DFT results

[r²SCAN] orthorhombic CaCu2O3 (Cmmm): shear modulus = 53.0 GPa, Young's modulus of elasticity = 139 GPa, Poisson's ratio = 0.31, theoretical density = 5.03 g/cm³, incompressibility K = 99.0 GPa, universal anisotropy index A^U = 5.9
[r2SCAN+U+rVV10] Tl2Cu(SeO3)2 (C2/m): n(Se 4p) per atom summed over filled states = 2.1, normalized first moment of the occupied Se 4p projected density of states about the VBM = -5.34 eV, n(O 2p) per atom summed over filled states = 4.9, normalized first moment of the occupied O 2p projected density of states about the VBM = -3.26 eV